Crystal, Space group, System, Theory, Result
lithium strontium lutetium sulfide (LiSrLuS₃), C2/m, -, r2SCAN, elastic modulus c46 -3.0 GPa
BaGeSi₃O₉, P6̄c2, -, r2SCAN, vibrational frequency with the highest IR intensity 979 cm⁻¹; intensity of the strongest IR band 2648 km/mol; total IR intensity 10587 km/mol; largest ω_LO among the polar modes 1118 cm⁻¹
Cu3In3O8, P21/c, -, r2SCAN, convex hull distance ΔE_hull 32 meV/atom; cohesive energy 4.26 eV per atom; calculated density 6.50 g/cm3
SrRuN3, P2/m, -, r2SCAN, Sr-projected mean phonon frequency 125 cm⁻¹; Ru-projected mean phonon frequency 195 cm⁻¹; N-projected mean phonon frequency 541 cm⁻¹
strontium calcium manganese oxide (Sr₃Ca₅Mn₈O₂₃), Pm, -, r2SCAN+U, cell volume per atom 11.1 Å3/atom
zinc selenide, -, Ti replacing Zn, r2SCAN with HSE06 band edges, 300 K emission peak width (FWHM) for capture of a VBM hole by the 0 charge state 0.31 eV
Rb2TeBr2Cl2I2, C2/m, -3% uniaxial strain along [010], GLLB-SC, m_h* (harmonic average over directions) 1.491 mₑ
La-Co-Zn-Ga compound LaCoZn₂Ga, P4/mmm, -, r2SCAN, principal EFG component V_zz at the La site -0.77 ×10²¹ V/m²; asymmetry parameter of the electric field gradient at La 0.00; La quadrupolar coupling constant C_Q (absolute value) 3.85 MHz; highest NQR transition frequency for La 0.825 MHz; principal EFG component V_zz at the Co site 1.56 ×10²¹ V/m²; asymmetry parameter of the electric field gradient at Co 0.00
Mo-Cr-Al compound MoCrAl, I4mm, -, r2SCAN, 400–700 nm absorption cross section per volume of a sphere in water in the small-particle limit 8.6 μm²/μm³; 700–1350 nm absorption cross section per volume of a sphere in water in the small-particle limit 2.9 μm²/μm³
V-Mn-Fe compound VMnFe₄, P2/c, -, r2SCAN, average Bader charge of V 0.74 e; average Bader charge of Mn 0.26 e; average Bader charge of Fe -0.25 e
Ta₃SiN, Cmcm, -, r2SCAN, free-carrier plasma frequency 3.83 eV; root-mean-square Fermi velocity 4.95 ×10⁵ m/s; bulk resistivity × electron mean free path 17.8 ×10⁻¹⁶ Ω m²; minimum plasma energy ħω_p 2.56 eV; largest intraband plasma frequency 5.14 eV; product of bulk resistivity and mean free path (ρ_0λ) along the optimal axis 10.8 ×10⁻¹⁶ Ω m²
Nb5Se4, I4/m, "(101) surface, 9.7 Å film", r2SCAN, γ_surf 1.34 J m-2